First-principles data

DFT (r2SCAN) run on orthorhombic Au2Ag4Pd (space group Cmmm, orthorhombic) finished: mean imaginary part of the interband dielectric function from 800 to 2500 nm = 24
r²SCAN+rVV10 shifted to the HSE06 gap run on triclinic C6H7Cl2N (space group P-1, triclinic) finished: index of refraction at 30° to the a-axis for a wavelength of 589 nm = 1.60, refractive index (589 nm, 40° from c) = 1.92, RI at 589 nm (vibration direction 13° from b) = 1.93
DFT (PBEsol) run on wolframite-type MoMgO4, Si_Mg center, sublattice concentration 1/4 finished: net magnetic moment of the simulation cell (spin only) = 0.003 Bohr magnetons
r²SCAN + spin-orbit coupling run on Ca3As2P (space group P-62m) (remark: The undoped crystal's own electrons and holes change the coefficient by 10 μV/K or more up to 10¹⁹ per cm³ at 300 K, up to 10²⁰ at 600 K and up to 10²⁰ at 900 K, and the second set's often at heavier doping and lower temperature too. Those values, of which some even have their sign reversed, hang on the gap, and on giving electrons and holes the same relaxation time. r2SCAN usually makes a gap too narrow. HSE06 gives these bands a gap of 0.37 eV) finished: undoped Seebeck coefficient at 300 K = -193 uV/K, undoped Seebeck coefficient at 600 K = -169 uV/K, undoped Seebeck coefficient at 900 K = -154 uV/K
DFT (r2SCAN) run on (001) orthorhombic Co3La2 surface (space group Cmce, orthorhombic), terminated by a half-occupied layer of Co over La finished: workfunction = 2.38 eV
r²SCAN+rVV10 run on monoclinic HfScSr2As4 (space group P2/m, monoclinic) finished: plasma frequency = 2.93 eV, rms electron group velocity at E_F = 5.17 ×10⁵ m/s, product of resistivity and mean free path = 31.4 ×10⁻¹⁶ Ω m², lowest plasma frequency ω_p = 2.24 eV, ω_p,max = 3.25 eV, ρ × λ (best axis) = 25.6 ×10⁻¹⁶ Ω m²
DFT (PBEsol) run on tetragonal ScBaLiAs2 (space group I-4m2, tetragonal) finished: softest optical mode frequency at q = 0 (negative if unstable) = 67.49 cm^-1
DFT (r2SCAN) run on orthorhombic CrGeON (space group Pmc21, orthorhombic) finished: mean local plus induced spin moment per Cr atom = 4.1 Bohr magnetons
r²SCAN shifted to the HSE06 gap run on CaMoON2 (space group P1) finished: zero-frequency electronic refractive index = 2.94, ε_∞ = 8.67, index of refraction at 589 nm = 3.31, zero-frequency electronic birefringence Δn(0) = 0.296, optical anisotropy Δn (589 nm) = 0.479, absorption threshold for vertical transitions at α = 1 μm⁻¹ = 1.75 eV
DFT (r2SCAN) run on cubic SmKB12 (space group Fm-3m, cubic) finished: difference in %R between polarizations (λ = 633 nm) = 0 points, imaginary part of the interband dielectric function averaged over 800–2500 nm = 0.1, ⟨σ_abs⟩/V over the 700–1350 nm band for a small sphere in H₂O = 0.34 μm² per μm³, ⟨σ_abs⟩/V over the 400–700 nm band for a small sphere in H₂O = 5.6 μm² per μm³
r²SCAN with HSE06 band edges run on tetragonal Hf3SiO8 (space group I-42m, tetragonal), H_i center, under the most favorable growth conditions for the defect finished: energy of defect formation with the Fermi level at the gap centre = 1.41 eV
DFT (r2SCAN) run on Mg3(AsO4)2 (space group P21/c) finished: average on-site force constant of Mg = 179 N/m, average on-site force constant of As = 838 N/m, average on-site force constant of O = 287 N/m
r²SCAN+rVV10 run on HgInPSe (space group R3m), at 300 K finished: heat-carrier mean free path (median) = 13 nm, thermal-conductivity-weighted median phonon group velocity = 1.7 km s⁻¹, median phonon lifetime (heat-carrying modes) = 6.9 ps
hybrid DFT (HSE06) run on Hf3Ti7O20 (space group P21/c) finished: calculated E_g^dir = 3.65 eV, bandgap calculated with spin–orbit coupling (SOC) = 3.65 eV, ρ = 6.00 g/cm³, energy relative to the most stable decomposition products = 49 meV atom⁻¹
r²SCAN+rVV10 run on amorphous Ta39Zr31Hf30 oxide (remark: a learned potential made the glass) finished: mass density = 7.530 g/cm³, E = 116.862 GPa, mean cation coordination number = 6.161, avg. bond length = 2.061 Å, formation energy relative to the pure elements = -3.410 eV per atom
MACE-MPA-0 (machine-learned potential) run on tetragonal AgRh2Y3 (space group P4/mmm, tetragonal) finished: bulk modulus B_0 = 81 GPa